Computed values

formula & space group & method & conventional cell volume [Å³] & number of formula units Z \\
\hline
Pd$_2$In$_3$ & No. 164 & BEEF-vdW & 106.3 & 1 \\